{"compound": "YSc2AlS6", "space_group": "R3", "method": "DFT-r2SCAN", "mean phonon frequency (Y) [cm-1]": 145, "mean phonon frequency (Sc) [cm-1]": 208, "mean phonon frequency (Al) [cm-1]": 240, "mean phonon frequency (S) [cm-1]": 234}
{"compound": "NbAg₃Te₄", "space_group": "P-43m, cubic", "method": "r2SCAN+rVV10", "mean phonon frequency (Ag) [cm-1]": 99, "mean phonon frequency (Nb) [cm-1]": 193, "mean phonon frequency (Te) [cm-1]": 115}
{"compound": "barium iron niobate (Ba₂FeNbO₆)", "space_group": "Fm-3m, cubic", "method": "r2SCAN+U", "mean phonon frequency (Ba) [cm-1]": 114, "mean phonon frequency (Fe) [cm-1]": 222, "mean phonon frequency (Nb) [cm-1]": 250, "mean phonon frequency (O) [cm-1]": 381}
{"compound": "Sr2Cu3O4Br2", "space_group": "I4/mmm", "method": "DFT-r2SCAN", "mean phonon frequency [cm-1]": 238, "Debye temperature of the mean phonon frequency [K]": 456, "widest phonon gap [cm-1]": 0, "zero point energy [meV/atom]": 44.2, "isochoric specific heat at 298 K [J/(g K)]": 0.404}
{"compound": "RuLi₃O₄", "space_group": "P2/c, monoclinic", "method": "DFT-r2SCAN", "mean phonon frequency (Li) [cm-1]": 341, "mean phonon frequency (Ru) [cm-1]": 259, "mean phonon frequency (O) [cm-1]": 432}
{"compound": "Bi₂Co₂NbSc", "space_group": "Pmn2₁, orthorhombic", "method": "DFT-r2SCAN", "mean phonon frequency (Sc) [cm-1]": 216, "mean phonon frequency (Nb) [cm-1]": 179, "mean phonon frequency (Co) [cm-1]": 210, "mean phonon frequency (Bi) [cm-1]": 113}
{"compound": "Y2Ti2O7", "space_group": "C2/m", "method": "DFT-r2SCAN", "mean phonon frequency (Y) [cm-1]": 191, "mean phonon frequency (Ti) [cm-1]": 365, "mean phonon frequency (O) [cm-1]": 413}
{"compound": "AlCr₂", "space_group": "I4/mmm, tetragonal", "method": "DFT-r2SCAN", "mean phonon frequency (Cr) [cm-1]": 235, "mean phonon frequency (Al) [cm-1]": 305}
{"compound": "strontium pyroborate (Sr₂B₂O₅)", "space_group": "P2₁/c, monoclinic", "method": "DFT-r2SCAN", "mean phonon frequency (Sr) [cm-1]": 142, "mean phonon frequency (B) [cm-1]": 893, "mean phonon frequency (O) [cm-1]": 474}
{"compound": "Zn₃TeSe₂", "space_group": "Cc, monoclinic", "method": "r2SCAN+rVV10", "mean phonon frequency (Zn) [cm-1]": 145, "mean phonon frequency (Te) [cm-1]": 122, "mean phonon frequency (Se) [cm-1]": 160}
{"compound": "orthorhombic perovskite praseodymium indate", "method": "DFT-r2SCAN", "mean phonon frequency (Pr) [cm-1]": 135, "mean phonon frequency (In) [cm-1]": 183, "mean phonon frequency (O) [cm-1]": 384}
{"compound": "SnCrGaO₆", "space_group": "P4₂nm, tetragonal", "method": "r2SCAN+U", "mean phonon frequency (Ga) [cm-1]": 212, "mean phonon frequency (Cr) [cm-1]": 318, "mean phonon frequency (Sn) [cm-1]": 198, "mean phonon frequency (O) [cm-1]": 460}